When MoSr3Te5 (space group P-1) is calculated with r²SCAN+rVV10, the net moment is 0.00 μB per formula unit.
We ran DFT-PBE on perovskite TiLaO3 (space group Pnma) and found that its total spin moment per formula unit is 0.00 μB.
When Zn4CrSc (space group F-43m) is calculated with DFT-r2SCAN, the magnetic moment is 3.02 μB/formula unit.
We ran DFT-HSE06 on AuBaAs (space group P63/mmc) and found that its net magnetic moment per formula unit is 0.00 μB.